Calculated properties

Calculations on cesium sulfate (Cs₂SO₄) (Pnma, #62) with r2SCAN yield a dimensionless Fröhlich coupling strength for electrons of 3.95, an electron polaron binding energy of 117 meV, a polaron-renormalized electron effective mass of 1.1 m0 and an average LO phonon energy of 28 meV.

With r2SCAN, we obtain for V₂Cr₂C₃ (C2/m, #12) a principal EFG component Vzz at the V site of 2.92 ×10²¹ V/m², a quadrupole asymmetry parameter for vanadium of 0.57, an absolute value of the nuclear quadrupole coupling constant of vanadium of 3.67 MHz, a highest V NQR frequency of 0.759 MHz, a principal EFG component Vzz at the Cr site of -2.97 ×10²¹ V/m² and a quadrupole asymmetry parameter for chromium of 0.06.

With r2SCAN+rVV10, we obtain for Nb₅Te₈ (P312, #149) a magnetic polarization J of 0.015 T and a Fermi-level spin polarization of 15 %.

Calculations on Ba₂ZnBiP (P2₁/m, #11) with HSE06 + SOC yield a 600 K thermoelectric power (TEP) without doping of 259 uV/K and a 900 K thermoelectric power (TEP) without doping of 165 uV/K.

Calculations on valence-band holes in AgCuHgSnS₄ (I4̄, #82) with HSE06 + SOC yield a thermopower at room temperature for a doping level of 1e+18 cm⁻³ of 586 uV/K, a thermopower at room temperature for a doping level of 1e+19 cm⁻³ of 389 uV/K, a thermopower at room temperature for a doping level of 1e+20 cm⁻³ of 204 uV/K and a thermopower at room temperature for a doping level of 1e+21 cm⁻³ of 63 uV/K.

With r2SCAN with HSE06 band edges, we obtain for F_Se in Zn₃BeSe₄ (I4̄2m, #121) (in the growth that favours it most) a formation energy at the VBM for charge state +1 of 0.56 eV, a formation energy at the VBM for charge state -1 of 4.40 eV, a formation energy at the VBM for charge state -2 of 7.73 eV and a formation energy at the VBM for charge state -3 of 11.34 eV.

With r2SCAN, we obtain for Cr₂Co₃Zn (P4/mmm, #123) a Cr 3d PDOS per atom integrated over occupied states of 5.2, an occupied Cr 3d band center relative to the Fermi level of -2.16 eV, a Co 3d PDOS per atom integrated over occupied states of 7.8, an occupied Co 3d band center relative to the Fermi level of -2.18 eV, a Zn 3d PDOS per atom integrated over occupied states of 10 and an occupied Zn 3d band center relative to the Fermi level of -7.20 eV.

With r2SCAN+U+rVV10, we obtain for Ca₃MnBr₂Cl₆ (C2/m, #12) a Bader partial charge averaged over Ca sites of 1.59 e, a Bader partial charge averaged over Mn sites of 1.47 e, a Bader partial charge averaged over Br sites of -0.77 e and a Bader partial charge averaged over Cl sites of -0.78 e.

With r2SCAN+rVV10, we obtain for a (001)-oriented surface of CaBiCuSe₃ (P2₁/m, #11) (terminated by Se over BiSe, from the bulk band edges) a surface electron affinity of 3.8 eV.

With r2SCAN, we obtain for Ca2RuP4 (P21/c) an elastic constant C46 of -9.8 GPa.

Calculations on LaRu (P63/mmc) with r2SCAN yield a phonon contribution to the basal-plane electrical resistivity at room temperature of 55.59 micro-ohm cm, a 300 K lattice-scattering resistivity along c of 5.445 micro-ohm cm, an electron-phonon coupling constant λ of 0.500 and an electronic MFP λe (T = 300 K) of 9.775 nm.

With r2SCAN, we obtain for BaLaIn₂Sn₂ (P3̄m1, #164) a mean atoms-in-molecules (AIM) basin volume for Ba of 31.0 Å^3, a mean atoms-in-molecules (AIM) basin volume for La of 25.9 Å^3, a mean atoms-in-molecules (AIM) basin volume for In of 33.8 Å^3 and a mean atoms-in-molecules (AIM) basin volume for Sn of 37.0 Å^3.